Q: What does LDA give for Sn₄Hg₂SeS₂Te₃ (space group Pm, #6) (remark: doubtful: it includes the strain energy of another functional's geometry)?
A: The Sn₄Hg₂S₃Te₃–Sn₄Hg₂Se₃Te₃ mixing energy (Pm endmembers as reference) is 4.735 meV atom⁻¹.